Computed values

Calculations on 6H-SiC(0001) contacted by rhodium monotelluride with r2SCAN with HSE06 band edges (remark: this method failed its lab check) yield an electron barrier of 1.41 eV and a hole barrier of 1.50 eV.
Calculations on a Fm-3m copper(111) contact to Pnma barium disilicate (100) with r2SCAN+rVV10 with HSE06 band edges (remark: this method failed a lab check: a barrier's change between two metals on one substrate) yield an electron barrier of 3.02 eV and a hole barrier of 3.66 eV.
With r2SCAN with HSE06 band edges, we obtain for cadmium selenide (000-1) contacted by HfRh3 (remark: this method failed its lab check) an electron barrier of 0.00 eV and a hole barrier of 1.42 eV.
With r2SCAN+rVV10 with HSE06 band edges, we obtain for titanium nitride (001) on a lanthanum oxide (0001) substrate an electron barrier of 1.53 eV.
Calculations on palladium(111) on a SnO2-terminated barium stannate (001) substrate with r2SCAN+rVV10 with HSE06 band edges yield an electron barrier of 0.574 eV.
Calculations on Mo2N on ZnTe(110) with r2SCAN with HSE06 band edges (remark: this method failed its lab check) yield an electron barrier of 1.21 eV and a hole barrier of 0.75 eV.
With r2SCAN with HSE06 band edges, we obtain for InGaP2(001) contacted by rhenium (remark: this method failed a lab check: a barrier's change between two contacts on one III–V crystal; this method failed a lab check: a barrier's change between two nitrides or other such compounds on Si or Ge) an electron barrier of 0.69 eV and a hole barrier of 1.04 eV.
With r2SCAN with HSE06 band edges, we obtain for Pt3In on CdSe(0001) (remark: this method failed its lab check) an electron barrier of -0.20 eV and a hole barrier of 1.62 eV.
Calculations on indium arsenide (100) contacted by Gd3Si5 with r2SCAN with HSE06 band edges (remark: this method failed a lab check: a barrier's change between two contacts on one III–V crystal; this method failed a lab check: a barrier's change between two nitrides or other such compounds on Si or Ge; 4f levels left out) yield an electron barrier of -0.703 eV and a hole barrier of 0.952 eV.
Calculations on an I4/mmm titanium trialuminide (112) contact to P6_3mc beryllium oxide (10-10) with r2SCAN+rVV10 with HSE06 band edges (remark: this method failed a lab check: a barrier's change between two metals on one substrate) yield an electron barrier of 4.71 eV and a hole barrier of 4.88 eV.
With r2SCAN with HSE06 band edges, we obtain for InAlAs2(001) contacted by holmium (remark: this method failed a lab check: a barrier's change between two contacts on one III–V crystal; this method failed a lab check: a barrier's change between two nitrides or other such compounds on Si or Ge; 4f levels left out) an electron barrier of 0.284 eV and a hole barrier of 1.08 eV.
With r2SCAN with HSE06 band edges, we obtain for aluminum nitride (000-1) contacted by lutetium (remark: this method failed its lab check) an electron barrier of 1.60 eV and a hole barrier of 4.01 eV.
Calculations on a Fd-3m LuRh2(110) contact to P-3m1 barium magnesium niobate (11-20) with r2SCAN+rVV10 with HSE06 band edges (remark: this method failed a lab check: a barrier's change between two metals on one substrate) yield an electron barrier of 0.53 eV and a hole barrier of 3.72 eV.
Calculations on a P4/mmm CoPt(100) contact to P6_3/mmc boron nitride (0001) with r2SCAN+rVV10 with HSE06 band edges (remark: this method failed a lab check: a barrier's change between two metals on one substrate) yield an electron barrier of 2.29 eV and a hole barrier of 3.23 eV.
Calculations on a Fm-3m aluminum(110) contact to P4_2/mnm magnesium tantalate (101) with r2SCAN+rVV10 with HSE06 band edges (remark: this method failed a lab check: a barrier's change between two metals on one substrate) yield an electron barrier of 0.35 eV and a hole barrier of 4.09 eV.
Calculations on amorphous AlO0.33N0.78 on top of ML molybdenum disulfide with r2SCAN with hybrid band edges (remark: a learned potential made the glass; this method failed its lab check) yield an electron barrier of 1.55 eV and a hole barrier of 0.725 eV.
With r2SCAN+rVV10 with HSE06 band edges, we obtain for molybdenum(110) on a magnesium silicon nitride (010) substrate an electron barrier of 2.75 eV.
Calculations on amorphous Ti0.7Ta0.3O2.15 on top of 4H-SiC with r2SCAN with hybrid band edges (remark: a learned potential made the glass; this method failed a lab check: barrier for electrons) yield an electron barrier of -0.268 eV.
With r2SCAN+rVV10 with HSE06 band edges, we obtain for a Fd-3m LaNi2(111) contact to R-3c indium fluoride (0001) (remark: this method failed a lab check: a barrier's change between two metals on one substrate) an electron barrier of 0.01 eV and a hole barrier of 6.43 eV.
Calculations on a Fm-3m lanthanum monosulfide (100) contact to P-4m2 AlGaAs2(100) [zincblende (110)] with r2SCAN+rVV10 with HSE06 band edges (remark: this method failed a lab check: a barrier's change between two metals on one substrate) yield an electron barrier of 0.987 eV and a hole barrier of 0.763 eV.
With r2SCAN+rVV10 with HSE06 band edges, we obtain for nickel monoaluminide (110) on a β-silicon nitride-structured silicon nitride (10−10) substrate an electron barrier of 3.23 eV.
Calculations on gold(111) on a boron oxide (01−11) substrate with r2SCAN+rVV10 with HSE06 band edges yield an electron barrier of 3.84 eV.
Calculations on the titanium(0001)–ML gallium selenide interface with r2SCAN+rVV10 with HSE06 band edges (remark: the sheet didn't stay whole; this method failed a lab check: a barrier's change between two contacts, against spectra) yield an electron barrier of 1.585 eV and a hole barrier of 1.403 eV.
With r2SCAN with HSE06 band edges, we obtain for Ga2AsP(110) contacted by HfPd3 (remark: this method failed its lab check) an electron barrier of 1.03 eV and a hole barrier of 0.77 eV.
With r2SCAN+rVV10 with HSE06 band edges, we obtain for a Pm-3m FeNi3(100) contact to P4_2/nmc zirconia(001) (remark: this method failed a lab check: a barrier's change between two metals on one substrate) an electron barrier of 1.25 eV and a hole barrier of 4.44 eV.
With r2SCAN+rVV10 with HSE06 band edges, we obtain for a P-6m2 molybdenum phosphide (10-10) contact to P4_2/mnm iron(II) fluoride (001) (remark: this method failed a lab check: a barrier's change between two metals on one substrate) an electron barrier of 2.12 eV and a hole barrier of 1.59 eV.
With r2SCAN+rVV10 with HSE06 band edges, we obtain for Cmcm YGe(010) on P-3c1 Mg4Nb2O9(0001) (remark: this method failed a lab check: a barrier's change between two metals on one substrate) an electron barrier of 0.40 eV and a hole barrier of 4.85 eV.
Calculations on a F-43m NiMnSb(111) contact to P6_3mc indium nitride (0001)A with r2SCAN+rVV10 with HSE06 band edges (remark: this method failed a lab check: a barrier's change between two metals on one substrate) yield an electron barrier of -0.599 eV and a hole barrier of 1.28 eV.
Calculations on In2AsP(001) contacted by purple plague with r2SCAN with HSE06 band edges (remark: this method failed a lab check: a barrier's change between two contacts on one III–V crystal; this method failed a lab check: a barrier's change between two nitrides or other such compounds on Si or Ge) yield an electron barrier of -0.33 eV and a hole barrier of 1.08 eV.
With r²SCAN, we obtain for C-for-Ge/Si substitution at the NiSi0.5Ge0.5(010)/Si0.5Ge0.5(001) heterointerface (impurity sheet density 1.62×10¹⁴ cm⁻²) (remark: another sort of site lies lower; an idealized interface; this method failed its lab check) an electron barrier of 0.52 eV and a hole barrier of 0.08 eV.
With r2SCAN+rVV10 with HSE06 band edges, we obtain for nickel monoaluminide (110) on a diamond-structured carbon(111) substrate an electron barrier of 3.92 eV.
With r2SCAN with HSE06 band edges, we obtain for c-BN(110) contacted by ruthenium (remark: this method failed its lab check) an electron barrier of 3.34 eV and a hole barrier of 2.44 eV.